{"formula": "ZrLi₂Cs₂S₄", "sg": "P4₂/mcm, #132", "xc": "r2SCAN", "volume of the conventional unit cell (18 atoms) [Å³]": 523.1}
{"formula": "NiAuSb", "sg": "F4̄3m, #216", "xc": "PBEsol", "unit cell volume (12 atoms) [Å³]": 215.3}
{"formula": "Ti2TaSiGe5", "sg": "C2", "xc": "HSE03", "volume of the conventional unit cell [Å³]": 278.3, "number of formula units Z": 2}
{"formula": "Li₇Na₂Sb₃", "sg": "P3̄m1, #164", "xc": "optB86b-vdW", "cell volume [Å³]": 226.4, "number of formula units Z": 1}
{"formula": "PtI₂O₆", "sg": "P1̄, #2", "xc": "r²SCAN+D4", "volume of the unit cell [Å³]": 274.9, "number of formula units Z": 2, "volume per atom [Å³]": 15.27}
{"formula": "MoWTaSe₆", "sg": "Cm, #8", "xc": "rVV10", "conventional cell volume (18 atoms) [Å³]": 390.8, "volume per atom [Å³]": 21.71}
{"formula": "HgCdMg₂Se₄", "sg": "I4̄, #82", "xc": "r2SCAN", "conventional cell volume [Å³]": 442.6, "number of atoms in the cell": 16}
{"formula": "CsBa2O6I", "sg": "R3", "xc": "r2SCAN", "volume of the unit cell (hexagonal axes, 30 atoms) [Å³]": 607.1}